Simulation summary

- BiSbBr₆ (C2), freestanding sheet, 2 layers: PET-MAD-S 1.6+D3(BJ) (machine-learned potential) cleavage energy 0.20 J/m2
- ZnAl₂O₄ spinel, +1.6% uniaxial strain along [001]: GGA-PBEsol calculated smallest direct gap 3.941 eV